Simulation summary

r2SCAN run on silver bismuth vanadium oxide AgBiVO5 [P-1] finished: dE_g/dP = -5.1 meV/GPa, calculated volume deformation potential of the band gap a_V = 0.29 eV, calculated logarithmic volume derivative of the minimum direct bandgap = 0.33 eV, d ln M/d ln V = 0.23, bulk modulus −V(∂P/∂V) = 56.5 GPa
r2SCAN run on gadolinium tungsten oxide Gd2W3O12 [P2_13] finished: ρ = 4.48 g cm⁻³, energy above the convex hull of competing phases = 35 meV atom⁻¹, cohesive energy = 6.69 eV per atom; vs observed: Gd2W3O12 (C2/c): density = 7470 kg/m³
r2SCAN run on palladium aluminum chromium sulfide PdAlCr4S8 [I-4m2], at 300 K finished: κ_lat (a axis) = 9.2 W/m·K, phonon thermal conductivity along b = 9.2 W/m·K, lattice thermal conductivity along [001] = 9.0 W/m·K
r2SCAN run on ThSbTe [P4/nmm], (001) face finished: work function = 3.88 eV
HSE06 run on Li2SnGeCl6 [R3] finished: calculated energy band gap = 4.77 eV
PBEsol+DMFT run on TiSeS4 [P2/m] finished: largest persistent d-electron local moment in the paramagnet = 0.035 μ_B, largest instantaneous d-shell moment m_inst = 1.450 μ_B
r2SCAN with HSE06 band edges run on sodium magnesium sulfide Na6MgS4 [P6_3mc], Mg vacancy (VMg), in the growth that favours it most (remark: further charges may be stable) finished: E_form at the VBM (q = -2) = 5.05 eV
HSE06 run on C [Fd-3m], As on C's site next to B on C's site (remark: shallow levels aren't counted) finished: only thermodynamically stable charge state = 0 e
r2SCAN run on MgSb2F12 [C2] finished: Kurtz–Perry effective second-harmonic generation coefficient d_KP = 0.01 pm/V, d_max for E(2ω) ∥ E(ω) = 0.02 pm/V, Miller coefficient = 0.009 pm/V
r2SCAN+D3(BJ)-ATM run on CdAl4P4Se [R3m], neutral P vacancy (site 2 of 4), 40-atom cell (remark: doubtful: the moment doesn't fit the electron count, so bands are partly filled on this k-mesh) finished: M_tot per cell = 0.778 μ_B, largest on-site spin moment = 0.077 μ_B
r2SCAN run on X1-Y2SiO5 finished: elastic constant C11 = 236 GPa, elastic constant C12 = 119 GPa, elastic constant C13 = 84.8 GPa, elastic constant C22 = 231 GPa, elastic constant C23 = 123 GPa, elastic constant C33 = 244 GPa
PET-OMAD-S (machine-learned potential) run on Zr2C [P-31m] finished: heat of formation = -0.64 eV per atom
r2SCAN, with independent particles run on Sr-Pd-Cu compound SrPdCu [Imma] finished: film extinction coefficient at 365 nm = 2.21, film RI at 365 nm = 1.65
r2SCAN run on cesium gold iodide Cs5Au4I [P4/mmm] finished: effective mass of conduction electrons within the a–b plane = 0.27 m₀, c-axis electron effective mass = 3.9 m₀
MACE-MPA-0 (machine-learned potential) run on aluminum cobalt fluoride AlCoF6 [R-3] finished: lowest Γ-point phonon frequency excluding acoustic modes (imaginary reported as negative) = 78.65 cm^-1
r2SCAN+rVV10 with HSE06 band edges run on orthorhombic SrHfO3(001) on top of tetragonal Ga2AsP(100) [zincblende (110)] finished: valence band offset E_v(SrHfO3) − E_v(Ga2AsP) = -3.46 eV, conduction band offset E_c(SrHfO3) − E_c(Ga2AsP) = 0.52 eV